Calculated properties

r²SCAN+rVV10 run on SeS2 (space group C2) finished: formation enthalpy = 0.07 eV atom⁻¹
DFT-r2SCAN run on NiEuGeH₂ (space group #194) finished: formation enthalpy = -0.55 eV atom⁻¹